According to DFT (r2SCAN), orthorhombic BaAg2SnTe4 (I222) has a unit cell volume of 556.8 Å³, a number of formula units Z of 2 and a volume per atom of 34.80 Å³.
At the DFT (r2SCAN) level, C14 NbMn2 shows a unit cell volume (12 atoms) of 176.2 Å³.
At the DFT (r2SCAN) level, monoclinic Mn2Fe2AsSe2 (P2_1/m) shows a unit cell volume (Z = 2) of 245.0 Å³.
According to r²SCAN+rVV10, monoclinic BaAl2Cl8 (barium tetrachloroaluminate) (P2/c) has a unit cell volume of 649.2 Å³ and a number of atoms in the cell of 22.
According to PBE+D3(BJ), SnPtSe4 (P2/m) has a unit cell volume (Z = 1) of 134.4 Å³.
At the MACE-MPA-0 (machine-learned potential) level, Pt2AgNiSi4 (Pm) shows a unit cell volume of 119.3 Å³ and a number of atoms in the cell of 8.
According to DFT (LDA), tetragonal CuTi4Al5 (P4/mmm) has a unit cell volume of 147.3 Å³, a number of formula units Z of 1 and a volume per atom of 14.73 Å³.
According to DFT (r2SCAN), rhombohedral Ti6C (R-3) has a unit cell volume (hexagonal axes) of 331.8 Å³ and a number of atoms in the cell of 21.
According to PW91, cubic YPb3 (Pm-3m) has a unit cell volume (Z = 1) of 116.4 Å³.
At the hybrid DFT (HSE06) level, monoclinic TiSi (titanium monosilicide) (P2_1/m) shows a unit cell volume of 58.29 Å³ and a number of atoms in the cell of 4.
According to DFT (r2SCAN), SmS2 (Immm) has a unit cell volume (12 atoms) of 289.7 Å³ and a volume per atom of 24.14 Å³.
According to DFT (PBEsol), bct Sn (I4/mmm) has a unit cell volume of 52.56 Å³ and a number of atoms in the cell of 2.
At the DFT (r2SCAN) level, W2SiB2 (Pmmn) shows a unit cell volume of 106.9 Å³ and a number of atoms in the cell of 10.
According to PET-OMAD-S (machine-learned potential), orthorhombic AuGa (Pnma) has a unit cell volume (8 atoms) of 138.6 Å³ and a volume per atom of 17.33 Å³.
At the r²SCAN+U level, monoclinic RbPuO(AsO4) (C2/c) shows a unit cell volume of 540.2 Å³ and a number of formula units Z of 4.
According to DFT (r2SCAN), monoclinic BaMg3In9 (C2/m) has a unit cell volume (Z = 2) of 681.7 Å³.
According to DFT (r2SCAN), tetragonal CaFe2AsP (P4/mmm) has a unit cell volume of 173.8 Å³ and a number of atoms in the cell of 10.
According to PET-OMAD-S (machine-learned potential), TiAgB (Cmcm) has a unit cell volume (Z = 4) of 147.8 Å³.
According to PBE+D3(BJ), hexagonal WMoSe2Te2 (P-6m2) has a unit cell volume of 130.7 Å³ and a number of formula units Z of 1.
According to DFT (r2SCAN), monoclinic Li4MgGe2TeSe6 (Cc) has a unit cell volume (Z = 4) of 1400 Å³.
At the r²SCAN+D3(BJ) level, C6H8N10O10 (P-1) shows a unit cell volume (Z = 1) of 335.2 Å³.
According to PET-OMat-S (machine-learned potential), orthorhombic BaCaPb (Pnma) has a unit cell volume of 477.3 Å³ and a number of atoms in the cell of 12.
At the DFT (r2SCAN) level, tetragonal Ti6V2C3N4 (I4/mmm) shows a unit cell volume of 305.4 Å³ and a number of formula units Z of 2.
At the DFT (PBEsol) level, fluorite-type strontium chloride (Fm-3m) shows a unit cell volume of 330.9 Å³, a number of atoms in the cell of 12 and a volume per atom of 27.57 Å³.